LuNi4B (P6/mmm, No. 191); r²SCAN (remark: metallic, and in good metals electrons carry most of the heat); Pugh ratio (K/G) 2.12; v_l 5.51 km/s; S-wave velocity V_S 2.96 km/s; mean sound velocity v_m 3.31 km/s; Debye temperature T_D 433 K; minimal lattice thermal conductivity (k_min) 1.2 W/(m·K)
NiTiF6 (R-3); r²SCAN+U; Pugh ratio (K/G) 0.70; v_l 4.34 km/s; S-wave velocity V_S 3.04 km/s; mean sound velocity v_m 3.30 km/s; Debye temperature T_D 423 K; minimal lattice thermal conductivity (k_min) 1.1 W/(m·K)
Hg2Cd2ZnSe5 (I-4m2); r²SCAN+rVV10; Pugh ratio (K/G) 3.59; v_l 3.37 km/s; S-wave velocity V_S 1.52 km/s; mean sound velocity v_m 1.72 km/s; Debye temperature T_D 170 K; minimal lattice thermal conductivity (k_min) 0.39 W/(m·K)
TlSmSe2 (R-3m, No. 166); r²SCAN+rVV10; Pugh ratio (K/G) 1.73; v_l 3.30 km/s; S-wave velocity V_S 1.89 km/s; mean sound velocity v_m 2.10 km/s; Debye temperature T_D 202 K; minimal lattice thermal conductivity (k_min) 0.41 W/(m·K)
BaBi2Mo4O16 (C2/c); r²SCAN; Pugh ratio (K/G) 1.69; v_l 3.68 km/s; S-wave velocity V_S 2.12 km/s; mean sound velocity v_m 2.35 km/s; Debye temperature T_D 287 K; minimal lattice thermal conductivity (k_min) 0.74 W/(m·K)
Ag2MgInS4 (I-4, No. 82); r²SCAN (remark: metallic, and in good metals electrons carry most of the heat); Pugh ratio (K/G) 5.71; v_l 4.16 km/s; S-wave velocity V_S 1.57 km/s; mean sound velocity v_m 1.78 km/s; Debye temperature T_D 184 K; minimal lattice thermal conductivity (k_min) 0.49 W/(m·K)
MgRhIrSn (F-43m); r²SCAN (remark: metallic, and in good metals electrons carry most of the heat); Pugh ratio (K/G) 3.53; v_l 4.63 km/s; S-wave velocity V_S 2.10 km/s; mean sound velocity v_m 2.37 km/s; Debye temperature T_D 282 K; minimal lattice thermal conductivity (k_min) 0.79 W/(m·K)
Ca4Cu3Zn2P5 (P63/mmc, No. 194); r²SCAN; Pugh ratio (K/G) 1.43; v_l 6.11 km/s; S-wave velocity V_S 3.67 km/s; mean sound velocity v_m 4.06 km/s; Debye temperature T_D 457 K; minimal lattice thermal conductivity (k_min) 1.1 W/(m·K)
YHf2NiCu2Al3 (Amm2, No. 38); r²SCAN (remark: metallic, and in good metals electrons carry most of the heat); Pugh ratio (K/G) 1.93; v_l 5.17 km/s; S-wave velocity V_S 2.86 km/s; mean sound velocity v_m 3.19 km/s; Debye temperature T_D 371 K; minimal lattice thermal conductivity (k_min) 0.93 W/(m·K)
CrCo5As (P4/mmm, No. 123); r²SCAN (remark: metallic, and in good metals electrons carry most of the heat); Pugh ratio (K/G) 1.87; v_l 5.66 km/s; S-wave velocity V_S 3.16 km/s; mean sound velocity v_m 3.52 km/s; Debye temperature T_D 459 K; minimal lattice thermal conductivity (k_min) 1.3 W/(m·K)
Sr2MnSbO6 (I4/m, No. 87); r²SCAN+U; Pugh ratio (K/G) 1.92; v_l 6.53 km/s; S-wave velocity V_S 3.62 km/s; mean sound velocity v_m 4.03 km/s; Debye temperature T_D 518 K; minimal lattice thermal conductivity (k_min) 1.4 W/(m·K)
EuGaGe (P63/mmc); r²SCAN (remark: metallic, and in good metals electrons carry most of the heat); Pugh ratio (K/G) 1.28; v_l 4.02 km/s; S-wave velocity V_S 2.49 km/s; mean sound velocity v_m 2.74 km/s; Debye temperature T_D 286 K; minimal lattice thermal conductivity (k_min) 0.62 W/(m·K)